Calculated properties

formula  symmetry  system  theory  remark  highest optical phonon frequency at Γ [cm-1]
orthorhombic Al<sub>3</sub>NbTi<sub>2</sub>  Cmmm, no. 65  -  DFT-PBEsol  without LO-TO splitting  320
cubic VRb<sub>3</sub>Se<sub>4</sub>  I-43m, no. 217  -  DFT-PBEsol  without LO-TO splitting  363
cubic CrV<sub>4</sub>Ti  F-43m, no. 216  -  DFT-PBEsol  without LO-TO splitting  415
Sr2SnS4  Ama2  -  r2SCAN+rVV10  without LO-TO splitting  366
hexagonal Ag<sub>3</sub>Pd<sub>2</sub>Mg  P6/mmm, no. 191  -  HSEsol  without LO-TO splitting  289
P2S3  Pnma  -  rVV10  without LO-TO splitting  489
trigonal Zn<sub>2</sub>SeCl<sub>2</sub>  P-3m1, no. 164  on the lattice of Zn2SCl2  rVV10  without LO-TO splitting  268
monoclinic RhLa<sub>2</sub>SrO<sub>6</sub>  P2<sub>1</sub>/c, no. 14  -  DFT-r2SCAN  has imaginary modes; without LO-TO splitting  628
triclinic MoBaF<sub>6</sub>  P-1, no. 2  -  r2SCAN+U  without LO-TO splitting  609
tetragonal FeCuSr<sub>2</sub>O<sub>3</sub>S  P4/nmm, no. 129  -  DFT-r2SCAN  without LO-TO splitting  628
trigonal TiMn<sub>2</sub>O<sub>6</sub>  P-31m, no. 162  -  r2SCAN+U  without LO-TO splitting  753
hexagonal V<sub>3</sub>Sb<sub>2</sub>S<sub>6</sub>  P6<sub>3</sub>/mcm, no. 193  -  DFT-r2SCAN  without LO-TO splitting  456
orthorhombic ZnZr<sub>3</sub>N  Cmcm, no. 63  -  DFT-r2SCAN  without LO-TO splitting  518
tetragonal InTlCuAgS<sub>4</sub>  I-4, no. 82  -  DFT-PBEsol  without LO-TO splitting  313
TaMnPd6  P4/mmm  -  DFT-r2SCAN  without LO-TO splitting  214
RbCuGe2  P42/mmc  -  MACE-MPA-0 (machine-learned potential)  without LO-TO splitting  358